Calculated properties

[r2SCAN] FeON [I4/mmm]: V/N = 10.6 Å³ per atom
[r2SCAN+rVV10] Mo(110) on a Hf-terminated SrHfO₃(010) (orthorhombic perovskite structure) substrate: interface distance d_int = 1.90 angstrom
[r2SCAN] wurtzite ZnTe [P6₃mc]: formation enthalpy = -0.56 eV atom⁻¹ [expt.: ZnTe (cubic, F-43m): formation enthalpy -120 kJ/mol]
[r2SCAN+rVV10] Rb3Ce3GeS8 [R-3m]: V/N = 29.4 Å³ per atom
[TM] LiCu₂TaSeS₃ [C2] (remark: doubtful: it includes the strain energy of another functional's geometry): formation enthalpy = -0.73 eV atom⁻¹
[r2SCAN+U] CoRh2TiO6 [R3]: elastic modulus c15 = 1.5 GPa
[LDA] intermetallic TiZrMoIr [F4̄3m]: formation enthalpy = -0.56 eV atom⁻¹
[r2SCAN] Ga2Al2Sn [P4/mbm]: intensity reflection coefficient at 450 nm = 90 %, intensity reflection coefficient at 550 nm = 91 %, intensity reflection coefficient at 633 nm = 92 %, intensity reflection coefficient at 650 nm = 92 %
[r2SCAN+rVV10] C6H14CuO8 [P21/c]: hole eff. mass (19° from a) = 33 m_0
[MACE-MPA-0 (machine-learned potential)] titanium zinc germanide (Ti₂ZnGe) [I4/mmm]: formation enthalpy = -0.42 eV atom⁻¹
[r2SCAN0] Tl₃PS₄ [Pnma]: formation enthalpy = -0.56 eV atom⁻¹
[r2SCAN+rVV10] sodium bismuth plutonium telluride (Na₃Bi₂PuTe₆) [C2/m]: effective valence band density of states (300 K) = 2.5e+20 per cm³, separation of the two highest valence bands in the VBM spin channel = 0.03 eV, energy separation between the spin-up and spin-down valence-band maxima = 0.37 eV
[PBEsol] Ga₂Se₂Te [I4₁md], +1% biaxial strain in (100), no Poisson relaxation: direction-averaged hole mass mh (harmonic mean) = 0.394 m_0, energy difference ΔE with respect to the unstrained lattice = 0.704 meV atom⁻¹, mean in-plane stress (negative in compression) = 0.544 GPa
[PBEsol] HfSe2 [I-42d]: ε(0) = 8.3 [expt.: HfSe2 (CdI2 type, P-3m1): static permittivity 38.2 (in the basal plane, 298 K, infrared reflectance)]
[r2SCAN] intermetallic Mg₃PdAg₂ [P3̄m1]: plasma energy = 7.80 eV, vF,rms = 11.4 ×10⁵ m/s, bulk resistivity × electron mean free path = 9.49 ×10⁻¹⁶ Ω m², lowest Drude plasma frequency = 7.61 eV, largest intraband plasma frequency = 7.89 eV, product of resistivity and electron mean free path along the most favourable axis = 9.27 ×10⁻¹⁶ Ω m²
[TPSSh] barium molybdenum tungsten oxide (Ba₆MoWO₁₂) [R3̄]: computed band gap = 3.61 eV